We ran r2SCAN+U on ZnMoO4 (P2/c) and found that its unit-cell volume (12 atoms) is 130.8 Å³.
When CoSe (P63/mmc) is calculated with PBEsol, the cell volume V (Z = 2) is 55.73 Å³.
When Hf3Ti2Cu3 (Immm) is calculated with r²SCAN, the conventional cell volume is 269.6 Å³ and the number of atoms in the cell is 16.
When Zr2VSi2 (P4/mbm) is calculated with SevenNet-0 (machine-learned potential), the volume of the unit cell is 171.6 Å³, the number of formula units Z is 2 and the volume per atom is 17.16 Å³.
When SrSbVO5 (P-1) is calculated with SevenNet-0 (machine-learned potential), the unit cell volume (Z = 2) is 262.3 Å³ and the volume per atom is 16.39 Å³.
We ran PBEsol on TaRuN2 (P-6) and found that its unit cell volume (12 atoms) is 129.8 Å³.
We ran HSE06+D3(BJ) on Al2NP (R3m) and found that its volume of the conventional unit cell (hexagonal axes) is 174.0 Å³ and its number of formula units Z is 3.
We ran PET-OMAD-S (machine-learned potential) on Ag2NiSn (P4/nmm) and found that its volume of the conventional unit cell (Z = 2) is 129.1 Å³.